Simulation summary

Crystal  Space group  Functional  Energy of formation [eV/atom]
tetragonal Al2AgTe4  #111  r²SCAN+rVV10  -0.4